| Formula | Symmetry | Case | Theory | Remark | Result |
|---|---|---|---|---|---|
| CsKLi2Se2 | P4mm | - | GGA-PBEsol | - | static relative permittivity 9 |
| Rb3Mn2Br7 | I4/mmm, No. 139 | - | r2SCAN+U+rVV10 | - | Neel temperature 50 K; magnetic transition temperature (MFA) 102 K; paramagnetic Curie–Weiss temperature -139 K; magnon bandwidth 10 meV; maximum spin wave speed c_max 5.6 km s⁻¹ |
| TiSeTe | P6_3mc, No. 186 | - | HSE06+D3(BJ) | - | mean atomic volume 23 Å3/atom |
| HfSiO4 | I4_1/amd, No. 141 | complex formed by La on the Hf site and P on the Si site (La_Hf–P_Si) | HSE | La_Hf–P_Si(-4) has rearranged away from the named sites; some electrons of La_Hf–P_Si(-4) may be the host's own; La_Hf–P_Si(-4) may not be converged | (-2/-4) defect level above the top of the valence band 6.80 eV; (-2/-4) defect level below the bottom of the conduction band 0.44 eV |
| Fd-3m SrPd2(111) on Pm-3m YbIn(111) | - | - | r2SCAN+rVV10 | - | W_sep 2.16 J/m^2; minimum interfacial distance 2.59 Å; contact potential 0.49 eV |
| ScSn2SbS6 | P1, No. 1 | - | HSE06+D3 | - | mean atomic volume 22 Å3/atom |
| Nb6Mo5Co | Immm, No. 71 | - | r²SCAN | - | modulus of elasticity in shear 85.5 GPa; elastic modulus (E) 226 GPa; lateral contraction ratio ν 0.32; mass density 9.27 g/cm3; incompressibility K 215 GPa; universal anisotropy 0.46 |
| Ta4NbW3 | Pmmm | - | r²SCAN | - | spectral reflectance R(λ) at 450 nm 49 %; spectral reflectance R(λ) at 550 nm 48 %; spectral reflectance R(λ) at 633 nm 53 %; spectral reflectance R(λ) at 650 nm 55 % |
| MgZrCl6 | P-31c, No. 163 | T/K = 300 | r2SCAN+rVV10 | - | median speed of the phonons responsible for heat conduction along the easiest heat-flow direction 1.8 km s⁻¹; median heat-carrier lifetime in the most thermally conductive direction 6.8 ps |
| PdSnSe4 | C2/m, No. 12 | - | HSE06+D3(BJ) | - | E_form -0.4 eV per atom |
| MnZrTaO6 | P4_2nm, No. 102 | - | r2SCAN+U | - | magnitude of C_Q(Zr) 33.1 MHz; highest Zr NQR frequency 9.84 MHz; zz component of the Ta electric-field-gradient tensor in its principal axis system -26.5 ×10²¹ V/m²; electric field gradient asymmetry η at the tantalum nucleus 0.40; magnitude of C_Q(Ta) 2028 MHz; highest Ta NQR frequency 428 MHz |
| La5CuIn4 | P4/mmm, No. 123 | - | r²SCAN | - | ρλ along the worst axis 29.3 ×10⁻¹⁶ Ω m²; current spin polarisation P -5 % |